Calculated properties

DFT (r2SCAN) run on Ir2Zr4N (space group No. 227) finished: total DOS at the Fermi energy calculated with SOC = 0.67 per eV per atom, binding energy per atom relative to free atoms (SOC included) = 6.91 eV atom⁻¹
DFT (r2SCAN) run on Be2Pd3Ti (space group No. 123) finished: unscreened plasma energy of the conduction electrons = 4.47 eV, lowest bare plasma energy over all polarisations = 4.37 eV, energy of the lowest plasmon mode = 14.49 eV, plasmonic quality factor −ε1/ε2 at 633 nm = 0.29, solar absorptance αs (opaque) = 40 %, daylight transmittance of a 10 nm film = 27 %
DFT (r2SCAN) run on Nb3Fe8Al (space group P3m1) (remark: the magnetic order is undecided) finished: magnetic moment per atom = 1.3 μ_B/atom
DFT (r2SCAN) run on NiFe12Ge3 (space group No. 221) finished: spectral reflectance R(λ) at 450 nm = 54 %, spectral reflectance R(λ) at 550 nm = 60 %, spectral reflectance R(λ) at 633 nm = 53 %, spectral reflectance R(λ) at 650 nm = 53 %
DFT (r2SCAN) run on BiAg2Ba5 (space group No. 140) finished: volume dependence of the magnetic moment, ∂ln m/∂ln V = 0.00, B = 20.2 GPa
r2SCAN+rVV10 run on melt-quenched amorphous In0.56Sn0.2Mg0.19Si0.05Ox (remark: a learned potential made the glass) finished: Cahill-Watson-Pohl minimum thermal conductivity at T = 300 K = 0.98 W/(m·K), high-temperature k_min from the Cahill model = 1.1 W/(m·K), vL = 5.41 km s⁻¹, shear-wave velocity VS = 2.77 km s⁻¹
DFT (r2SCAN) run on VHfBa2S6 (space group No. 225) finished: magnetic moment per atom = 0.1 μ_B/atom
r2SCAN+rVV10 run on GaMgAgTe3 (space group No. 8), calculated at 300 K finished: frequency at 50% cumulative lattice thermal conductivity for 100 nm grains = 39 cm⁻¹, frequency at 90% cumulative lattice thermal conductivity for 100 nm grains = 90 cm⁻¹
hybrid DFT (HSE06) run on Sr2Cu3O4Cl2 (space group I4/mmm), (103) surface, ending in O2Cl over Sr, from the bulk band edges finished: surface EA = 3.1 eV
DFT (r2SCAN) run on Y6SiSe2S3 (space group C2/m) finished: G = 52.7 GPa, Young modulus = 131 GPa, Poisson's ratio (μ) = 0.24, ρ_calc = 4.96 g cm⁻³, B = 85.4 GPa, universal anisotropy index (5G_V/GR + KV/KR − 6) = 0.94
DFT (r2SCAN) run on L21-AlTiNi2(211) surface, non-spin-polarized finished: E_surf = 2.3 J/m²
DFT (r2SCAN) run on PuLaN2 (space group No. 166) finished: Pu-projected spin moment magnitude from a calculation with spin-orbit coupling = 3.85 μ_B, N-projected spin moment magnitude from a calculation with spin-orbit coupling = 0.15 μ_B
DFT (r2SCAN) run on Mg2CaN2 (space group No. 164), excess electron self-trapped as a small polaron (remark: no self-trapped carrier was found) finished: EST = 0.00 eV
DFT (r2SCAN) run on ZnCuF4 (space group No. 82) finished: μ_0M_s = 0.13 T
DFT (r2SCAN) run on Al2ZnAg3 (space group No. 74) finished: plasma energy = 6.79 eV, vF,rms = 10.1 ×10⁵ m/s, ρ0 × λ = 12.2 ×10⁻¹⁶ Ω m², minimum unscreened plasma frequency = 6.18 eV, ħω_p (max) = 7.25 eV, product of bulk resistivity and mean free path (ρ0λ) along the optimal axis = 11.0 ×10⁻¹⁶ Ω m²
r2SCAN+rVV10 run on Ba3MnU2S9 (space group P-3m1) finished: energy above the convex hull = 0.0 meV atom⁻¹, cohesive energy = 5.26 eV atom⁻¹, ρ_calc = 5.25 g cm⁻³, formation energy E_f calculated with spin–orbit coupling (SOC) = -1.945 eV atom⁻¹